Calculated properties

crystal  symmetry  theory  remark  result
triclinic strontium silver tungsten oxide SrAgW$_{2}$O$_{8}$  P$\bar{1}$  r2SCAN  -  elastic constant (C44) 39.4 GPa; elastic constant (C55) 51.4 GPa; elastic constant (C66) 53.7 GPa; elastic constant (C14) -13.8 GPa; elastic constant (C15) -12.6 GPa; elastic constant (C16) 7.2 GPa
CuRh(SO4)2  C2/m  r2SCAN  -  elastic constant (C44) 14.9 GPa; elastic constant (C55) 44.3 GPa; elastic constant (C66) 31.3 GPa; elastic constant (C15) 17.7 GPa; elastic constant (C25) 25.5 GPa; elastic constant (C35) 29.7 GPa
Y3Ag2Sn4  C2/m  r2SCAN  -  elastic constant (C44) 29.8 GPa; elastic constant (C55) 24.8 GPa; elastic constant (C66) 55.1 GPa; elastic constant (C15) -3.2 GPa; elastic constant (C25) 9.2 GPa; elastic constant (C35) -15.7 GPa
orthorhombic intermetallic NiPd$_{5}$Zn$_{6}$  Cmmm  r2SCAN  -  elastic constant (C44) 88.3 GPa; elastic constant (C55) 89.3 GPa; elastic constant (C66) 71.6 GPa
Er3Pt2Ga9  Immm  r2SCAN  -  elastic constant (C44) 74.8 GPa; elastic constant (C55) 83.4 GPa; elastic constant (C66) 37.4 GPa
orthorhombic intermetallic Ca$_{4}$ZnGa$_{3}$  Pmm2  r2SCAN  -  elastic constant (C44) 37.7 GPa; elastic constant (C55) 23.1 GPa; elastic constant (C66) 39.5 GPa
orthorhombic intermetallic La$_{2}$Ru$_{2}$Zn  Immm  r2SCAN  elastically unstable  elastic constant (C44) 1.2 GPa; elastic constant (C55) -0.1 GPa; elastic constant (C66) -19.9 GPa
orthorhombic intermetallic ScRuRhAl  Pmmm  r2SCAN  -  elastic constant (C44) 111 GPa; elastic constant (C55) 75.9 GPa; elastic constant (C66) 90.6 GPa
K3PaF8  I4/mmm  r2SCAN  -  elastic constant (C11) 58.0 GPa; elastic constant (C12) 27.1 GPa; elastic constant (C13) 24.6 GPa; elastic constant (C33) 64.6 GPa; elastic constant (C44) 20.0 GPa; elastic constant (C66) 21.1 GPa
Ce3ZnAlS7  P63, hexagonal  r2SCAN  -  elastic constant (C11) 112 GPa; elastic constant (C12) 33.8 GPa; elastic constant (C13) 45.5 GPa; elastic constant (C33) 59.0 GPa; elastic constant (C44) 33.2 GPa
orthorhombic C$_{8}$H$_{18}$BrLiN$_{2}$O$_{4}$  Fdd2  r2SCAN+rVV10  -  elastic constant (C44) 3.3 GPa; elastic constant (C55) 16.5 GPa; elastic constant (C66) 7.1 GPa
monoclinic BeSiAsP  Cc  r2SCAN  -  elastic constant (C46) -0.9 GPa
monoclinic indium vanadium selenide InVSe$_{3}$  P2$_{1}$/m  r2SCAN  -  elastic constant (C44) 27.1 GPa; elastic constant (C55) 15.8 GPa; elastic constant (C66) 24.7 GPa; elastic constant (C15) -19.4 GPa; elastic constant (C25) -1.4 GPa; elastic constant (C35) -8.9 GPa
Heusler InAu$_{2}$La  -  r2SCAN  -  elastic constant (C11) 110 GPa; elastic constant (C12) 69.9 GPa; elastic constant (C44) 7.2 GPa
monoclinic intermetallic Ca$_{3}$Ni$_{4}$Ga$_{2}$  C2/m  r2SCAN  -  elastic constant (C44) 41.6 GPa; elastic constant (C55) 20.2 GPa; elastic constant (C66) 24.6 GPa; elastic constant (C15) -5.4 GPa; elastic constant (C25) 6.0 GPa; elastic constant (C35) 7.8 GPa
monoclinic CaGe$_{2}$VO$_{7}$  C2  r2SCAN+U and HSE06  -  elastic constant (C46) 19.9 GPa